Nb4GaC2 (R-3m, rhombohedral), -2% [11-20] uniaxial strain; r²SCAN; unit cell dimension c 35.56 Å; calculated density 7.756 g/cc; mean nearest-neighbour (NN) spacing 2.268 Å; minimum distance from Ga to its nearest neighbors 2.842 Å; first-shell Ga bond distance (max.) 3.136 Å; avg. transverse strain εT 0.570 %
SrGeO3 (P-1), F on O's site, site 2i at 0.04 0.41 0.4; r2SCAN with HSE06 band edges; (+/−) level relative to the valence band maximum 3.73 eV; (+/−) level's depth below the conduction band minimum 1.52 eV